Calculated properties

Task: estimate the r²SCAN result for monoclinic iron nickel boride (Fe$_3$Ni$_3$B$_2$) (space group P2$_1$).
Answer: average volume per atom 9.6 Å3/atom

Q: What does r²SCAN give for orthorhombic Ca$_3$Au$_5$Ga$_6$ intermetallic (space group Pmmn)?
A: The bandgap calculated with spin–orbit coupling (SOC) is 0.00 eV.

Task: estimate the WC result for Ti3Zn2Al (space group P2/m).
Answer: average DOS within approximately ±0.4 eV of the Fermi level 0.935 states/eV per atom

Task: estimate the r²SCAN result for rhombohedral silver zinc fluoride (Ag$_6$ZnF$_{12}$) (space group R$\bar{3}$).
Answer: V$_{zz}$(Ag) -9.62 ×10²¹ V/m², Ag-site field-gradient asymmetry parameter 0.60, V$_{zz}$(Zn) 0.79 ×10²¹ V/m², Zn-site field-gradient asymmetry parameter 0.00, magnitude of e²qQ/h at the Zn site 2.32 MHz and highest Zn NQR frequency 0.696 MHz

Q: What does r²SCAN give for triclinic Na$_8$P$_8$O$_{24}$·6H$_2$O (space group P$\bar{1}$)?
A: The G is 18.4 GPa, the tensile modulus is 46.7 GPa, the Poisson's ratio ν is 0.27, the ρ is 2.21 g/cm^3, the inverse volume compressibility is 33.1 GPa and the A$_U$ is 0.55.

Task: estimate the r²SCAN result for beta-CdO$_4$U.
Answer: G 44.4 GPa, tensile modulus 120 GPa, Poisson's ratio ν 0.35, ρ 8.05 g/cm^3, inverse volume compressibility 123 GPa and A$_U$ 3.3

Task: estimate the r²SCAN result for hexagonal titanium sulfide (TiS) (space group P$\bar{6}$m2).
Answer: percentage change in lattice constant a for a volume change of 1% 0.38 and axial strain ε$_c$ (%) at a volume strain of 1% 0.23

Q: What does r²SCAN give for tetragonal Mg$_5$PdSn intermetallic (space group P4/mmm)?
A: The DOS at the Fermi level is 0.30 per eV per atom.

Task: estimate the r2SCAN+rVV10 result for Ge4SbTe4 (space group P3m1).
Answer: G 27 GPa and tensile modulus 66 GPa

Task: estimate the r²SCAN result for orthorhombic VCrCoIr intermetallic (space group Pmmm).
Answer: Drude plasma frequency 4.08 eV, Fermi-surface rms average of v$_F$ 3.57 ×10⁵ m/s, ρλ 11.2 ×10⁻¹⁶ Ω m², min. plasma freq. 2.84 eV, largest intraband plasma frequency 5.00 eV and ρ$_{0λ}$ along the best axis 7.90 ×10⁻¹⁶ Ω m²

Q: What does r²SCAN give for Hf7ZrO16 (space group P-1)?
A: The G is 102 GPa and the tensile modulus is 262 GPa.

Task: estimate the r²SCAN result for Ba6PtRu2O12Cl2 (space group P-3m1).
Answer: F$_{vib}$(50 K) 49 meV atom⁻¹, F$_{vib}$(100 K) 46 meV atom⁻¹, F$_{vib}$(200 K) 29 meV atom⁻¹, F$_{vib}$(298 K) 4 meV atom⁻¹, F$_{vib}$(600 K) -112 meV atom⁻¹ and F$_{vib}$(1000 K) -323 meV atom⁻¹

Q: What does r²SCAN give for monoclinic FeCoAl$_3$ intermetallic (space group P2/m)?
A: The ρ is 5.18 g/cm^3, the E$_{hull}$ (compound itself excluded from the hull) is 73 meV atom⁻¹, the cohesive energy E$_c$ is 4.33 eV/atom and the density of states at the Fermi level is 0.44 per eV per atom.

Q: What does r²SCAN give for monoclinic AgCNaO$_3$ (space group C2/c)?
A: The distance between the nearest carbon and oxygen atoms is 1.27 Å, the distance between the nearest silver and oxygen atoms is 2.08 Å and the distance between the nearest sodium and oxygen atoms is 2.27 Å.

Task: estimate the r2SCAN+rVV10 result for rhombohedral chromium hafnium selenide (CrHf$_3$Se$_8$) (space group R$\bar{3}$m).
Answer: formation energy -1.28 eV/atom

Task: estimate the r2SCAN+rVV10 result for orthorhombic cadmium zinc selenide (CdZnSe$_2$) (space group Pmn2$_1$).
Answer: convex hull distance ΔE$_{hull}$ 17 meV atom⁻¹, cohesive energy E$_c$ 2.86 eV/atom and ρ 5.52 g/cm^3

Task: estimate the WC result for Ta2Zr2CN (space group P3m1).
Answer: formation energy -0.90 eV/atom

Q: What does r²SCAN give for orthorhombic magnesium cobalt iridium phosphide (Mg$_2$CoIrP$_2$) (space group Ibam)?
A: The Drude plasma frequency is 2.37 eV, the Fermi-surface rms average of v$_F$ is 3.03 ×10⁵ m/s, the ρλ is 28.4 ×10⁻¹⁶ Ω m², the min. plasma freq. is 1.87 eV, the largest intraband plasma frequency is 2.64 eV and the ρ$_{0λ}$ along the best axis is 23.9 ×10⁻¹⁶ Ω m².

Q: What does PET-OMAD-S (machine-learned potential) give for the (010) surface plane of orthorhombic AsGaInP (space group Pmm2) (10.2 Å film)?
A: The surface energy σ is 0.65 J/m2.

Q: What does HSE06 give for the complex formed by sulfur on the oxygen site and a nitrogen interstitial (S$_\text{O}$–N$_\text{i}$) in baddeleyite-type HfO$_2$ (remark: S_O–N_i(+5) can rearrange into a lower defect; S_O–N_i(+5) may not be converged; S_O–N_i can rearrange into a lower defect; a level of S_O–N_i may be missing)?
A: The total magnetisation (charge state +5) is 0 Bohr magnetons.

Task: estimate the HSE06 result for Rb2GeClBr5 (space group I4mm) (+1.6% biaxial strain in the (001) plane) (remark: doubtful).
Answer: reciprocal of the direction-averaged inverse hole effective mass 1.396 m_0

Q: What does r²SCAN give for monoclinic yttrium silver silicide (Y$_3$Ag$_2$Si$_4$) (space group C2/m)?
A: The 4d-projected electron count per Y site in the occupied bands is 2.2, the E$_F$-referenced center of mass of the occupied Y 4d partial DOS is -2.52 eV, the 4d-projected electron count per Ag site in the occupied bands is 9.7, the E$_F$-referenced center of mass of the occupied Ag 4d partial DOS is -6.01 eV, the 3p-projected electron count per Si site in the occupied bands is 3.2 and the E$_F$-referenced center of mass of the occupied Si 3p partial DOS is -3.26 eV.

Task: estimate the r²SCAN result for hexagonal lanthanum gallium silicide (La$_2$Ga$_3$Si) (space group P$\bar{6}$m2).
Answer: computed band-gap energy 0.00 eV

Task: estimate the r2SCAN+rVV10 shifted to the HSE06 gap result for monoclinic strontium mercury chloride (SrHg$_2$Cl$_6$) (space group C2/m).
Answer: refractive index in the long-wavelength limit 1.86, ε$_∞$ 3.45, refractive index n (λ = 589 nm) 1.91, long-wavelength refractive-index anisotropy 0.162, Δn(589 nm) 0.191 and Abbe number (ν$_d$) 20

Task: estimate the r2SCAN+U result for Y2CoRuO6 (space group P21/c).
Answer: spacing between the uppermost valence band and the next one of like spin 0.43 eV

Task: estimate the r²SCAN result for ZrSi$_2$/Si (001), with segregated Mg.
Answer: interfacial energy σ 1.10 J/m2

Q: What does r2SCAN with HSE06 band edges give for silicon on the aluminum site (SiAl) in calcium titanate-type Al$_2$MgO$_4$ (in the growth that favours it most)?
A: The E$_{form}$ at the VBM (q = +1) is -2.54 eV and the E$_{form}$ at the VBM (q = -1) is 9.73 eV.

Task: estimate the r²SCAN result for monoclinic strontium calcium hafnium oxide (SrCa$_3$Hf$_4$O$_{12}$) (space group Pm).
Answer: formation energy -3.65 eV/atom

Task: estimate the r²SCAN result for orthorhombic manganese palladium telluride (Mn$_2$Pd$_8$Te) (space group Immm).
Answer: absolute local spin moment on Mn including SOC 4.25 Bohr magnetons

Task: estimate the r²SCAN result for indium on the scandium site (InSc) in cubic barium scandium oxide (BaScO$_3$) (space group Pm$\bar{3}$m) (1 in 8).
Answer: substitution energy E$_{sub}$ 5.20 eV

In the lab, Al2H4O9Si2 (Cc) shows a refractive index of 1.562 (dickite, at 589 nm, mean index, oriented aggregate) and a refractive index of 1.563 (dickite, at 589 nm).
Q: What does r2SCAN+rVV10 shifted to the HSE06 gap give for monoclinic Al$_2$H$_4$O$_9$Si$_2$ (space group Cc)?
A: The n$_a$(589 nm) is 1.55, the refractive index n$_b$ at 589 nm is 1.56 and the n$_c$(589 nm) is 1.57.

Q: What does r2SCAN with HSE06 band edges give for an oxygen vacancy (VO) in trigonal BaO$_6$PdTe (space group P312) (in equilibrium with the phases into which the crystal would decompose)?
A: The E$_{form}$ at the VBM (q = +2) is -0.47 eV, the E$_{form}$ at the VBM (q = +1) is 0.23 eV, the E$_{form}$ at the VBM (q = 0) is 1.91 eV, the E$_{form}$ at the VBM (q = -1) is 4.59 eV and the E$_{form}$ at the VBM (q = -2) is 7.83 eV.